Compound	Symmetry	Case	Functional	Longest Ni–X distance (X = first-shell neighbor) [Å]	Average transverse strain [%]
SrIrNi	Imma	+1.6% uniaxial strain along [100]	r²SCAN	2.671	-0.642